Calculated properties

Formula  Symmetry  Case  Method  Remark  Result
non-crystalline As–Sb–Te (22 at.% As, 39 at.% Sb and 39 at.% Te)  -  -  r2SCAN+rVV10  a learned potential made the glass  mass per unit volume 5.79 g/cm^3
monoclinic SnPtSe4  P2/m  -  HSE06 + SOC  -  undoped electrical conductivity over relaxation time at 600 K 0.0027 ×10¹⁸ per Ω m s; undoped electrical conductivity over relaxation time at 900 K 0.077 ×10¹⁸ per Ω m s
tetragonal Ru3ZrSc2  P4/mmm  -  r²SCAN  -  reflectivity for light of wavelength 450 nm 43 %; reflectivity for light of wavelength 550 nm 47 %; reflectivity for light of wavelength 633 nm 47 %; reflectivity for light of wavelength 650 nm 46 %
triclinic C7H6AgF3N2O2  P-1  -  r2SCAN+rVV10  -  N 2p PDOS per atom integrated over occupied states 3.9; centre of gravity of the occupied N 2p states with respect to the top of the valence band -5.55 eV; H 1s PDOS per atom integrated over occupied states 0.6; centre of gravity of the occupied H 1s states with respect to the top of the valence band -6.86 eV; F 2p PDOS per atom integrated over occupied states 5.1; centre of gravity of the occupied F 2p states with respect to the top of the valence band -6.86 eV
LiPbRu2O8  C2/m  -  r²SCAN  -  mean atoms-in-molecules (AIM) charge on Li 0.92 e; mean atoms-in-molecules (AIM) charge on Pb 1.58 e; mean atoms-in-molecules (AIM) charge on Ru 2.19 e; mean atoms-in-molecules (AIM) charge on O -0.86 e
orthorhombic CdSiAsP  I212121  In-on-Cd substitution, under the most favorable growth conditions for the defect  r2SCAN with HSE06 band edges  -  formation energy with the Fermi level at midgap 0.37 eV
alpha-NaAlO2  R-3m  -  WC  -  mean atomic volume 9 Å³ per atom
TiAl(101) on an Au(111) substrate  -  -  r2SCAN+rVV10  -  interface separation energy 3.58 J/m^2; shortest film–substrate distance 2.70 Å; contact potential difference -0.744 eV
monoclinic Pt2RhLa2Ca2  C2/m  -  r²SCAN  -  electric field gradient (EFG) Vzz at calcium nuclei -3.23 ×10²¹ V/m²; EFG asymmetry (Ca) 0.15; magnitude of e²qQ/h at the Ca site 3.18 MHz; highest NQR transition frequency for Ca 0.680 MHz; EFG asymmetry (La) 0.01
zinc-blende Si0.5Ge0.5  F-43m  F interstitial defect, alloy in an ordered configuration  HSE  F_i(+1) can rearrange into a lower defect; F_i can rearrange into a lower defect; shallow levels aren't counted  most positive stable charge state 1 e
orthorhombic TiAl2Br8  Pnnm  -  r2SCAN+U+rVV10  -  one-dimensional rms displacement of Al atoms at 0 K 0.056 Å; one-dimensional rms displacement of Ti atoms at 0 K 0.053 Å; one-dimensional rms displacement of Br atoms at 0 K 0.055 Å
monoclinic SnY4Te4  C2/m  -  r2SCAN+rVV10  -  phonon contribution to the Helmholtz free energy (T = 50 K) 21 meV per atom; phonon contribution to the Helmholtz free energy (T = 100 K) 15 meV per atom; phonon contribution to the Helmholtz free energy (T = 200 K) -12 meV per atom; phonon contribution to the Helmholtz free energy (T = 298 K) -49 meV per atom; phonon contribution to the Helmholtz free energy (T = 600 K) -209 meV per atom; phonon contribution to the Helmholtz free energy (T = 1000 K) -482 meV per atom